DFT results

Hf2 N4 Zr1 [I-42d], V<sub>N</sub><sup>×</sup> center, under nitrogen-rich conditions; r2SCAN meta-GGA; formation energy: 2.98 eV
MgLaScIn [F-43m], neutral Mg vacancy, 32-atom cell, from the pure elements; DFT (PBEsol); formation energy: 0.85 eV
Mg4 Pd3 [R-3], V<sub>Mg</sub><sup>×</sup> center (next to 2 Mg and 6 Pd), supercell size: 28 atoms, chemical potential limit: Pd-rich; r2SCAN+SOC (remark: doubtful: it includes the strain energy of another functional's geometry); formation energy: -0.90 eV
Mo3 S2 Te6 W1 [Imm2], Te<sub>Mo</sub><sup>×</sup> center (next to 6 Te), 24-atom cell, μ<sub>i</sub> = μ<sub>i</sub>(pure element); TM (remark: doubtful: it includes the strain energy of another functional's geometry); formation energy: 3.14 eV
InAl3P3As [C2], neutral P-on-As antisite, 48-atom cell, from the pure elements; DFT (PBEsol); formation energy: -0.31 eV
Sc6 Se8 Zr1 [I4/mmm], V<sub>Se</sub><sup>×</sup> center (6-fold site), 30-atom cell, μ<sub>i</sub> = μ<sub>i</sub>(pure element); DFT (PBEsol) (remark: doubtful); formation energy: 3.64 eV
BaZnOS (barium zinc oxysulfide) [Cmcm], V<sub>Zn</sub><sup>×</sup> center, under zinc-rich conditions; r2SCAN meta-GGA; formation energy: 4.21 eV
Rb2 S4 Zn3 [Ibam], V<sub>S</sub><sup>×</sup> center, under sulfur-rich conditions; r2SCAN meta-GGA; formation energy: 3.31 eV
As4 Ca1 Hf1 Y2 [P2/m], V<sub>As</sub><sup>×</sup> center (next to 2 Ca, 1 Hf and 3 Y), 32-atom cell, μ<sub>i</sub> = μ<sub>i</sub>(pure element); r2SCAN+SOC (remark: doubtful: it includes the strain energy of another functional's geometry); formation energy: 3.09 eV
Au7 Ga4 Y3 [P-1], V<sub>Y</sub><sup>×</sup> center (site 1 of 2), 28-atom cell, μ<sub>i</sub> = μ<sub>i</sub>(pure element); r2SCAN+SOC (remark: doubtful: it includes the strain energy of another functional's geometry); formation energy: 3.03 eV
Bi5 Cu2 O12 [C2/m], V<sub>Bi</sub><sup>×</sup> center (site 2 of 3), 38-atom cell, μ<sub>i</sub> = μ<sub>i</sub>(pure element); HSE06 hybrid DFT (remark: doubtful: it includes the strain energy of another functional's geometry); formation energy: 5.17 eV
ordered Sn<sub>0.25</sub>Si<sub>0.25</sub>Ge<sub>0.5</sub> [Pmc2<sub>1</sub>], Si<sub>Sn</sub><sup>×</sup> center (site 2 of 2), 32-atom cell, μ<sub>i</sub> = μ<sub>i</sub>(pure element); GAM (remark: doubtful: it includes the strain energy of another functional's geometry); formation energy: -0.57 eV
Al5 Ir1 Rh4 [P4/mmm], V<sub>Al</sub><sup>×</sup> center (site 3 of 3), 40-atom cell, μ<sub>i</sub> = μ<sub>i</sub>(pure element); BEEF-vdW (remark: doubtful: it includes the strain energy of another functional's geometry); formation energy: 1.95 eV
Co12 Hf2 Si7 [P-6], V<sub>Hf</sub><sup>×</sup> center (18-fold site), 42-atom cell, μ<sub>i</sub> = μ<sub>i</sub>(pure element); r2SCAN+rVV10 (remark: doubtful: it includes the strain energy of another functional's geometry); formation energy: 4.32 eV
Nb3 Te4 [P6<sub>3</sub>/m], V<sub>Te</sub><sup>×</sup> center, Te-rich chemical potential, lattice site 2c, frac. coords. [1/3, 2/3, 0.25]; r2SCAN+rVV10; formation energy: 3.03 eV
Ca2 Ir1 Sn8 [P4/mmm], Ca<sub>Sn</sub><sup>×</sup> center (site 3 of 3), 33-atom cell, μ<sub>i</sub> = μ<sub>i</sub>(pure element); r2SCAN meta-GGA; formation energy: -1.08 eV
La3Pd [Cmcm], neutral Pd-on-La antisite (15-fold site), 24-atom cell, Pd-rich; r2SCAN+SOC; formation energy: -0.02 eV
Cd4S3Se [P3m1], neutral Cd vacancy (site 2 of 4), 32-atom cell, from the pure elements; MACE-MPA-0 (machine-learned potential); formation energy: 2.52 eV
BaBr<sub>2</sub> (barium bromide) [P31m], H<sub>i</sub><sup>×</sup> center, supercell size: 27 atoms, chemical potential limit: Br-rich; DFT (PBEsol); formation energy: 2.07 eV
W2ReO9 [Cmmm], neutral O vacancy (site 4 of 4), 24-atom cell, from the pure elements; r2SCAN meta-GGA; formation energy: 4.42 eV
zinc-blende Ge<sub>0.5</sub>Si<sub>0.5</sub>, V<sub>Ge</sub><sup>×</sup> center, under germanium-rich conditions; r2SCAN meta-GGA (remark: ends as Si on Ge's site beside a vacancy of Si); formation energy: 3.35 eV
As2 Au3 K3 [R-3m], K<sub>Au</sub><sup>×</sup> center, 32-atom cell, μ<sub>i</sub> = μ<sub>i</sub>(pure element); r2SCAN meta-GGA; formation energy: 1.04 eV
Cd4 Hg2 S5 Te1 [C222], F<sub>i</sub><sup>×</sup> center, 24-atom cell, μ<sub>i</sub> = μ<sub>i</sub>(pure element); DFT (PBEsol); formation energy: -1.60 eV
Al4 C1 N2 O1 [I-42m], V<sub>O</sub><sup>×</sup> center, 40-atom cell, μ<sub>i</sub> = μ<sub>i</sub>(pure element); DFT (PBEsol); formation energy: 6.38 eV